Computed values

We ran PET-MAD-S 1.6 (machine-learned potential) on ZnGeSn2P4 (space group No. 82) and found that its cell volume is 372.7 Å³ and its number of formula units Z is 2. When B1 ZnO is calculated with DFT-PBEsol, the cell volume is 77.62 Å³ and the number of atoms in the cell is 8. When Gd4Si2O7S3 (space group No. 141) is calculated with DFT-r2SCAN, the cell volume (128 atoms) is 1917 Å³ and the volume per atom is 14.98 Å³. When CSiO4 (space group No. 216) is calculated with DFT-r2SCAN, the cell volume is 318.0 Å³, the number of formula units Z is 4 and the volume per atom is 13.25 Å³. We ran DFT (LDA) on Ge2Sb2Se5 (space group Cm) and found that its cell volume is 445.6 Å³ and its number of formula units Z is 2. When TiPdCd (space group No. 129) is calculated with DFT-r2SCAN, the cell volume is 103.4 Å³, the number of formula units Z is 2 and the volume per atom is 17.23 Å³. We ran MS1 on Hf2CSi (space group Pmn21) and found that its cell volume (8 atoms) is 126.1 Å³ and its volume per atom is 15.77 Å³. When spinel Lu2CdS4 is calculated with DFT-PBE, the cell volume is 1372 Å³, the number of atoms in the cell is 56 and the volume per atom is 24.51 Å³. We ran SevenNet-l3i5 (machine-learned potential) on α-Sn (space group No. 227) and found that its cell volume is 294.6 Å³, its number of atoms in the cell is 8 and its volume per atom is 36.82 Å³. We ran MACE-MPA-0 (machine-learned potential) on h-ScN (space group No. 194) and found that its cell volume (4 atoms) is 53.54 Å³. We ran DFT-r2SCAN on Li2ZrBr4Cl2 (space group Cc) and found that its cell volume is 966.6 Å³, its number of atoms in the cell is 36 and its volume per atom is 26.85 Å³. When YTh3C2As2 (space group No. 160) is calculated with DFT-r2SCAN, the cell volume (hexagonal axes) is 540.5 Å³ and the number of formula units Z is 3. We ran SevenNet-l3i5 (machine-learned potential) on W2RuIr (space group No. 139) and found that its cell volume (Z = 2) is 121.9 Å³. We ran GFN1-xTB (tight binding) on Zr4S5Se2Te (space group P3m1) (remark: doubtful: it relaxed to a cell whose proportions differ from the given one's by over 8%) and found that its cell volume (12 atoms) is 266.6 Å³. We ran DFT-r2SCAN on KCoHfSe3 (space group No. 11) and found that its cell volume is 297.7 Å³, its number of formula units Z is 2 and its volume per atom is 24.81 Å³. When Y2ScAlO6 (space group No. 77) is calculated with DFT-r2SCAN, the cell volume (40 atoms) is 450.4 Å³. We ran DFT-r2SCAN on Sc4NiGe8 (space group No. 25) and found that its cell volume is 231.1 Å³ and its number of atoms in the cell is 13. When wurtzite GaAs (space group No. 186) is calculated with DFT-PBEsol, the cell volume is 90.54 Å³ and the number of atoms in the cell is 4. We ran r2SCAN0 on LiRaF3 (space group P4/nmm) and found that its cell volume is 146.4 Å³, its number of formula units Z is 2 and its volume per atom is 14.64 Å³. When CsCl-type YAu is calculated with DFT-r2SCAN, the cell volume is 46.07 Å³ and the number of formula units Z is 1. When Hf5NbPd4Al6 (space group No. 38) is calculated with PET-OMAD-S (machine-learned potential), the cell volume (32 atoms) is 565.8 Å³. When Zr3Au2In (space group P4/mmm) is calculated with PET-MAD-S 1.6 (machine-learned potential), the cell volume is 122.2 Å³ and the number of formula units Z is 1. When ThFe4Ni8 (space group I4/mmm) is calculated with DFT-r2SCAN, the cell volume is 323.7 Å³ and the number of atoms in the cell is 26. We ran r2SCAN+U on V3F10 (space group No. 51) and found that its cell volume is 335.4 Å³ and its number of atoms in the cell is 26. We ran MACE-MPA-0 (machine-learned potential) on CsRbCdZrO4 (space group No. 82) and found that its cell volume is 365.0 Å³ and its number of formula units Z is 2. When Be5Pd (space group No. 216) is calculated with DFT (LDA), the cell volume (24 atoms) is 205.1 Å³. When Ti2N (space group No. 227) is calculated with DFT-r2SCAN, the cell volume (48 atoms) is 592.3 Å³ and the volume per atom is 12.34 Å³. When GeSi5N8 (space group No. 82) is calculated with DFT-r2SCAN, the cell volume (28 atoms) is 275.1 Å³ and the volume per atom is 9.823 Å³. When HfIrNi (space group No. 63) is calculated with HISS, the cell volume is 185.6 Å³, the number of atoms in the cell is 12 and the volume per atom is 15.47 Å³. When CoAs (space group Pnma) is calculated with DFT-r2SCAN, the cell volume is 105.6 Å³ and the number of atoms in the cell is 8. We ran r2SCAN+U on BaCu4TiO(PO4)4 (space group P4/nmm) and found that its cell volume is 663.7 Å³ and its number of atoms in the cell is 54. We ran DFT-r2SCAN on SrCaMg2Si2 (space group No. 164) and found that its cell volume (6 atoms) is 146.9 Å³.